Computed values

r2SCAN+rVV10 with HSE06 band edges run on VN(100) [Fm-3m] on top of BN(100) [F-43m] (remark: this method failed a lab check: a barrier's change between two metals on one substrate) finished: φ_Bn = 4.20 eV, φ_Bp = 1.59 eV
r2SCAN with HSE06 band edges run on Sb contact on c-BN(001) (remark: this method failed its lab check) finished: φ_Bn = 2.81 eV, φ_Bp = 2.97 eV
r2SCAN+rVV10 with HSE06 band edges run on Na(110) [Im-3m] on top of Zn2PN3(100) [Cmc21] (remark: this method failed a lab check: a barrier's change between two metals on one substrate) finished: φ_Bn = 1.76 eV, φ_Bp = 2.45 eV
r2SCAN with HSE06 band edges run on Re contact on α-Ga2O3(11-20) (remark: this method failed its lab check) finished: φ_Bn = 0.42 eV, φ_Bp = 4.20 eV
r2SCAN with HSE06 band edges run on ZrB2 contact on InP(100) (remark: this method failed a lab check: a barrier's change between two contacts on one III–V crystal; this method failed a lab check: a barrier's change between two nitrides or other such compounds on Si or Ge) finished: φ_Bn = 0.33 eV, φ_Bp = 1.00 eV
r2SCAN+rVV10 with HSE06 band edges run on VB2(10-11) [P6/mmm] on top of AlInAs2(100) [P-4m2] [zincblende (110)] (remark: this method failed a lab check: a barrier's change between two metals on one substrate) finished: φ_Bn = 0.296 eV, φ_Bp = 1.10 eV
DFT (r2SCAN) run on the interface of HfSi2(010) on Si(001) (remark: an idealized interface; this method failed its lab check) finished: n-type Schottky barrier height = 0.15 eV, p-type Schottky barrier height = 0.63 eV
r2SCAN with HSE06 band edges run on Nb2AlC on AlN(000-1) (remark: this method failed its lab check) finished: φ_Bn = 2.86 eV, φ_Bp = 2.75 eV
r2SCAN with HSE06 band edges run on Co on Ge(111) finished: φ_Bn = 0.564 eV, φ_Bp = 0.0889 eV [observed: Co on Ge: Schottky barrier for electrons 0.5 eV (300 K, n-type)]
r2SCAN with HSE06 band edges run on YNi contact on c-BN(110) (remark: this method failed its lab check) finished: φ_Bn = 2.45 eV, φ_Bp = 3.33 eV
r2SCAN+rVV10 with HSE06 band edges run on La(100) [Fm-3m] on top of LiF(100) [Fm-3m] (remark: this method failed a lab check: a barrier's change between two metals on one substrate) finished: φ_Bn = 4.05 eV, φ_Bp = 7.80 eV
r2SCAN+rVV10 with HSE06 band edges run on P6/mmm ThIr5(0001) on Fm-3m Li3Sb(111) (remark: this method failed a lab check: a barrier's change between two metals on one substrate) finished: φ_Bn = 0.723 eV, φ_Bp = 0.305 eV
r2SCAN+rVV10 with HSE06 band edges run on Co2FeSi(100) [Fm-3m] on top of Al2O3(100) [C2/m] (remark: this method failed a lab check: a barrier's change between two metals on one substrate) finished: φ_Bn = 1.94 eV, φ_Bp = 4.70 eV
r2SCAN+rVV10 with HSE06 band edges run on TaTe2(20-1) [C2/m] on top of Ca3SnO(100) [Pm-3m] (remark: this method failed a lab check: a barrier's change between two metals on one substrate) finished: φ_Bn = 0.695 eV, φ_Bp = -0.455 eV
r2SCAN+rVV10 with HSE06 band edges run on In(001) [I4/mmm] on top of La2O2S(01-11) [P-3m1] (remark: this method failed a lab check: a barrier's change between two metals on one substrate) finished: φ_Bn = 1.37 eV, φ_Bp = 2.72 eV
r2SCAN+rVV10 with HSE06 band edges run on TaTe2(20-1) [C2/m] on top of ZrO2(101) [P42/nmc] (remark: this method failed a lab check: a barrier's change between two metals on one substrate) finished: φ_Bn = 2.85 eV, φ_Bp = 2.84 eV